Q: What does r2SCAN with HSE06 band edges give for an O vacancy defect in corundum (Al₂O₃)?
A: The emission width at 300 K (hole capture at charge 0) is 0.88 eV.

Q: What does r²SCAN give for Lu₂S₄Sr (space group Pnma)?
A: The bulk modulus is 70 GPa.

Q: What does r²SCAN give for Co2As (space group Fm-3m)?
A: The unscreened plasma energy of free electrons is 5.38 eV, the lowest plasmon is 4.88 eV, the width of clear window above plasmon is 0.00 eV, the plasmonic quality −ε1/ε2 at 633 nm is 0.20, the sunlight absorbed by an opaque piece is 43 % and the daylight through a 10 nm film is 29 %.

Q: What does PBE0 give for As₂CaO₆ (space group P3̄1m) (remark: without LO-TO splitting)?
A: The top optical phonon is 776 cm⁻¹.

Q: What does MACE-MPA-0 (machine-learned potential) give for In₆SnSr₂ (space group P3̄m1)?
A: The energy of formation is -0.31 eV per atom.

Q: What does r2SCAN+rVV10 with HSE06 band edges give for Fm-3m Ag(111) on R-3c Ga2O3(0001) (remark: this method failed a lab check: a barrier's change between two metals on one substrate)?
A: The electron barrier is 1.75 eV and the hole barrier is 2.88 eV.

Task: estimate the r²SCAN result for CuGe₂PtY (space group I4̄m2).
Answer: field gradient Vzz (Ge) 4.09 ×10²¹ V/m², quadrupole coupling size (Ge) 19.4 MHz and highest NQR line (Ge) 3.21 MHz

Task: estimate the PBEsol result for B₆V₂Zr (space group P6/mmm).
Answer: density of states within about 0.2 eV of the Fermi level 0.378 states/eV per atom, shear modulus (Hill average) 232.5 GPa, Young's modulus (Hill average) 543.7 GPa, elastic constant C11 642.9 GPa, elastic constant C12 91.59 GPa and elastic constant C13 142.8 GPa

Q: What does r2SCAN+rVV10 give for Br₆CuPu (space group C2/m)?
A: The hole mass within layers is 1.6 m_e, the hole density of states mass is 5.4 m_e, the effective density of valence states at 300 K is 3.2e+20 per cm³, the distance to the next valence band of its spin is 0.15 eV and the distance to the valence top of the other spin is 0.05 eV.

Q: What does DSH give for Ca5P8 (space group C2/m) (+1% biaxial strain in the (001) plane)?
A: The calculated smallest direct gap is 2.044 eV.

Q: What does PBEsol give for NaRhS2 (space group R-3m)?
A: The lowest optical phonon at the zone centre (negative if imaginary) is 127.6 cm⁻¹.

Task: estimate the r2SCAN+rVV10 result for MgNb₂O₆ (100) [Pbcn] grown on AlGaN₂ (100) [Pmc2₁] [wurtzite (11-20)].
Answer: work of separation 1.76 J/m², shortest distance across 1.96 Å and interface dipole -3.23 eV